Computed values

CdHgSTe in Pmm2 by PBE+D4 → unit cell volume 121.2 Å³, number of formula units Z 1
CaAuAs in P-6m2 by PBEsol+D3(BJ) → unit cell volume 63.11 Å³, number of atoms in the cell 3, volume per atom 21.04 Å³
A-type Sm2O3 by r²SCAN → unit cell volume (5 atoms) 73.65 Å³
ZrHg3SnTe in P4/nmm by r²SCAN → unit cell volume 314.5 Å³, number of formula units Z 2
HfTaN in P4/nmm by r²SCAN → unit cell volume (Z = 2) 84.45 Å³, volume per atom 14.07 Å³
Sn3Se3S2Te in Cm by rev-vdW-DF2 → unit cell volume (18 atoms) 472.9 Å³, volume per atom 26.27 Å³
In5AlN6 in P3m1 by PBEsol → unit cell volume 175.7 Å³, number of atoms in the cell 12, volume per atom 14.65 Å³
K2PdSe10 in Pbam by revTPSS → unit cell volume 1565 Å³, number of atoms in the cell 52
CdTiPt6 in P4/mmm by PET-OMat-S (machine-learned potential) → unit cell volume (8 atoms) 126.8 Å³
C3Si5 in C2/c by PET-OMAD-S (machine-learned potential) → unit cell volume (Z = 4) 403.6 Å³
In3IrAu2 in P4/mmm by r2SCAN+D3(BJ)-ATM → unit cell volume 112.1 Å³, number of formula units Z 1, volume per atom 18.68 Å³
SiGe in Cm by LDA → unit cell volume 250.9 Å³, number of formula units Z 6, volume per atom 20.91 Å³
AgLi in I41/amd by PBE → unit cell volume 130.8 Å³, number of atoms in the cell 8
Ba2Ca2As2Te in R-3m by r2SCAN+rVV10 → unit cell volume (hexagonal axes) 745.9 Å³, number of formula units Z 3
AgZnSbO4 in I-4 by MACE-MPA-0 (machine-learned potential) → unit cell volume (Z = 2) 239.1 Å³
Ag2Br3 in R-3c by GFN1-xTB (tight binding) → unit cell volume (hexagonal axes) 819.4 Å³, number of formula units Z 6
Sr3Ca3CoCu2Al3 in Cm by HSE06 → unit cell volume 751.2 Å³, number of atoms in the cell 24
AgZr2 in Fmmm by EAM (force field) (remark: doubtful: it relaxed to a cell whose proportions differ from the given one's by over 8%) → unit cell volume (Z = 4) 256.8 Å³, volume per atom 21.40 Å³
K2NaIrF6 in Fm-3m by LDA → unit cell volume 543.4 Å³, number of formula units Z 4, volume per atom 13.58 Å³
La4Ag8Mg3In in Pm-3m by PET-MAD-S 1.6 (machine-learned potential) → unit cell volume 376.6 Å³, number of formula units Z 1
TiSb2 in I4/mcm by r2SCAN+rVV10 → unit cell volume (12 atoms) 257.0 Å³
Cr11Ru4 in P42/mnm by r²SCAN → unit cell volume (Z = 2) 380.1 Å³
Ba2SrIrO6 in Fm-3m by LDA (remark: not the ground state; doubtful) → unit cell volume (Z = 4) 596.2 Å³, volume per atom 14.90 Å³
S in C2/c by rev-vdW-DF2 → unit cell volume (40 atoms) 1000 Å³